DFT results

Compound, Space group, Case, Functional, Remark, Result
Zr₅Fe₂, #15, -, r2SCAN, -, net magnetic moment μ 0.0 μB/atom
caesium tetrabromocadmate, #14, -, r2SCAN+rVV10 and r2SCAN, -, wavenumber of the most intense infrared band 181 1/cm; IR intensity of the most intense mode 61.9 km/mol; total infrared intensity 376 km/mol; maximum polar LO phonon wavenumber 207 1/cm
Sr3Fe2WO9, C2/m, -, HSE06, -, clamped-ion dielectric permittivity ε(∞) 4.83; refractive index (RI) 2.20; birefringence 0.020; below-gap reflectance 0.140; high-frequency polarizability α∞ 24.7 Å³ per formula unit
Rb5SiAs3, Pnma, -, r2SCAN+rVV10, -, average net Bader charge per Rb atom 0.73 e; average net Bader charge per Si atom 1.01 e; average net Bader charge per As atom -1.56 e
ZrNb7, R-3m, -, r2SCAN, -, volume-specific absorption cross-section σ_abs/V of a small sphere in H₂O (400–700 nm) 14 μm²/μm³; volume-specific absorption cross-section σ_abs/V of a small sphere in H₂O (700–1350 nm) 3.9 μm²/μm³
La₂AgAlS₅, #36, -, r2SCAN, -, G-modulus 28.9 GPa; Young modulus 75.8 GPa; Poisson's coefficient ν 0.31; mass density 4.78 g cm⁻³; bulk modulus under hydrostatic loading 64.2 GPa; universal anisotropic index 0.72
Mg₆RhAg₂, #164, -, r2SCAN, -, Rh 4d contribution to N(EF) in states per eV per Rh atom 0.58; Ag 4d contribution to N(EF) in states per eV per Ag atom 0.038
Sr3Ga3Ge2NbO14, P321, at 300 K, r2SCAN, -, lattice thermal conductivity κL of an individual 100 nm crystallite along the a axis 1.4 W/m-K; lattice thermal conductivity along the b axis within a single 100 nm grain 1.4 W/m-K; c-axis κph within one 100 nm crystallite 2.0 W/m-K
trinickel tetrasulfide, #227, -, optB86b-vdW, -, net magnetic moment μ 0.0 μB/atom
Sr6Y2Al4O15, C2, "Mn on Y's site, in the growth that favours it most", r2SCAN with HSE06 band edges, -, defect formation energy at the valence band maximum (q = +4) 0.10 eV; defect formation energy at the valence band maximum (q = -1) 3.89 eV
Pd₂AgGa, #139, -, HSE06, -, mean density of states in a window of roughly ±0.2 eV centred on EF 0.204 states/eV per atom; mean magnitude of the group velocity on the Fermi surface 12.21 10⁵ m/s
Ba2Fe4CP3, Amm2, -, r2SCAN, -, average net Bader charge per Ba atom 1.30 e; average net Bader charge per Fe atom 0.55 e; average net Bader charge per C atom -1.36 e; average net Bader charge per P atom -1.14 e
ZrMgSi, #187, -, HISS, -, elastic Debye temperature θD 454.7 K
La2Rh4Ga3Sn, P-4m2, -, r2SCAN, -, real permittivity ε′ at 633 nm -1.3; ε2 at 633 nm 18
Ga4Sb3As, P-43m, Ga vacancy, r2SCAN+rVV10 with HSE06 band edges, further charges may be stable, "ZPL energy for electron capture by the -1 charge state 0.26 eV; relaxation energy E_rel (electron capture, initial charge -1) 0.17 eV; avg. phonon energy (e⁻ capture at q = -1) 15 meV; Huang–Rhys factor (lower bound) for electron capture in the -1 charge state 11.0; classical ΔEb for nonradiative electron capture at charge -1 0.01 eV"
Ga5PSb4, R3m, -, r2SCAN, -, mass density 5.314 g cm⁻³; mean nearest-neighbour distance 2.562 angstrom; a-axis length 4.247 angstrom; lattice constant c 52.00 angstrom; average nearest-neighbor distance at the 4-coordinate Ga site 2.602 angstrom